DFT results

Hf₃Al₃C₅ (space group P6₃/mmc), neutral Al monovacancy (V_Al), under Al-rich growth conditions, lattice site 4f (1/3, 2/3, 0.18) by r²SCAN → formation energy before geometry optimization 5.07 eV
Sr₂SnS₃F₂ (space group Pnma), neutral S monovacancy (V_S), under sulfur-rich conditions, 8d position at fractional coordinates 0.26, 0.63, -0.01 by r²SCAN → formation energy before geometry optimization 2.06 eV, change in net magnetic moment 0.0 Bohr magnetons
Ba₄La₂RuSbO₁₂ (space group C2/m), neutral Ru monovacancy (V_Ru), ruthenium chemical potential at its upper limit by r²SCAN → formation energy before geometry optimization 12.07 eV, change in net magnetic moment 2 Bohr magnetons
La₄Mg₇Ge₆ (space group C2/m), neutral La monovacancy (V_La), 4i site at (0.23, 0, 0.11), La-rich conditions by r²SCAN → formation energy before geometry optimization 2.80 eV, change in net magnetic moment -2.1 Bohr magnetons
CoNb₃S₆ (space group P6₃22), neutral Co monovacancy (V_Co), cobalt chemical potential at its upper limit by r²SCAN → formation energy before geometry optimization 1.16 eV, change in net magnetic moment 1.9 Bohr magnetons
Sr3(BO3)2 (space group R-3c), neutral Sr vacancy, Sr-rich by r²SCAN → formation energy before geometry optimization 10.63 eV, change in net magnetic moment 2 Bohr magnetons
C₁₄H₂₈Co₃N₆O₂₀P₄ (space group P-1), neutral N monovacancy (V_N), 2i site at (0.04, 0.42, 0.65), N-rich conditions by r2SCAN+rVV10 → formation energy before geometry optimization 8.46 eV
stannite Cu2CdSiTe4 (space group I-42m), neutral Cu vacancy, Cu-rich by r2SCAN+rVV10 → formation energy before geometry optimization 0.33 eV
Ba2Ag2CoO2Se2 (space group I4/mmm), neutral Ag vacancy, Ag-rich by r²SCAN (remark: Another defect let the crystal relax to a form that is 6 meV per atom lower, so the crystal is unstable at 0 K) → formation energy before geometry optimization 0.77 eV
ordered HgTe₀.₂S₀.₈ (space group P3m1), neutral Te monovacancy (V_Te), 1a site (0, 0, 0.66), Te-rich conditions by r2SCAN+rVV10 → formation energy before geometry optimization 2.30 eV
Pt₆Si₅ (space group P2₁/m), neutral Si monovacancy (V_Si), Wyckoff position 2e at (0.68, 0.25, 0.72), Si-rich limit by r²SCAN (remark: ends as Pt on Si's site beside a vacancy of Pt) → formation energy before geometry optimization 2.39 eV, change in net magnetic moment 0.0 Bohr magnetons
C14H20N2NaO2P (space group Cc), neutral N vacancy, site 4a at 0.45 0.53 0.14, N-rich by r2SCAN+rVV10 → formation energy before geometry optimization 4.03 eV, change in net magnetic moment 1 Bohr magnetons
Zr₅CuSn₃ (space group P6₃/mcm), neutral Sn monovacancy (V_Sn), tin chemical potential at its upper limit by r²SCAN → formation energy before geometry optimization 4.10 eV
ordered W₀.₂₅Mo₀.₇₅S₂ (space group P-6m2), neutral S monovacancy (V_S), sulfur-rich environment, 2h position, fractional coordinates 1/3, 2/3, 0.44 by r2SCAN+rVV10 → formation energy before geometry optimization 3.26 eV, change in net magnetic moment 0.0 Bohr magnetons
La₃AgSnS₇ (space group P6₃), neutral La monovacancy (V_La), lanthanum chemical potential at its upper limit by r²SCAN → formation energy before geometry optimization 10.61 eV
β-GaSe, neutral Se monovacancy (V_Se), selenium chemical potential at its upper limit by r2SCAN+rVV10 → formation energy before geometry optimization 3.53 eV, change in net magnetic moment 0.0 Bohr magnetons
3R β-CuSCN (space group R3m), neutral N vacancy, N-rich by r²SCAN → formation energy before geometry optimization 4.36 eV, change in net magnetic moment 1 Bohr magnetons
BaAl2As2 (space group P21/c), neutral As vacancy, site 4e at 0.29 0.12 0.96, As-rich by r2SCAN+rVV10 → formation energy before geometry optimization 3.51 eV, change in net magnetic moment 1 Bohr magnetons
D019 YAl₃ (space group P6₃/mmc), neutral Y monovacancy (V_Y), yttrium chemical potential at its upper limit by r²SCAN → formation energy before geometry optimization 3.89 eV
GeSiS₃ (space group P2₁/c), neutral S monovacancy (V_S), Wyckoff position 4e at (0.05, 0.66, 0.9), S-rich limit by r2SCAN+rVV10 → formation energy before geometry optimization 3.01 eV, change in net magnetic moment 0.0 Bohr magnetons
Ca3Ru2O7 (space group Cmc21), neutral Ca vacancy, site 8b at 0.19 0.24 0.12, Ca-rich by r²SCAN → formation energy before geometry optimization 6.93 eV, change in net magnetic moment 2 Bohr magnetons
ordered ZnSe₀.₅S₀.₅ (space group P-4m2), neutral Se monovacancy (V_Se), selenium chemical potential at its upper limit by r²SCAN → formation energy before geometry optimization 4.55 eV, change in net magnetic moment 0.0 Bohr magnetons
La2NiBi (space group Pnma), neutral La vacancy, site 4c at 0.28 0.25 0.95, La-rich by r2SCAN+rVV10 → formation energy before geometry optimization 3.02 eV, change in net magnetic moment 1.5 Bohr magnetons
stannite-type Ag₂ZnSnS₄, neutral Sn monovacancy (V_Sn), tin chemical potential at its upper limit by r²SCAN → formation energy before geometry optimization 5.92 eV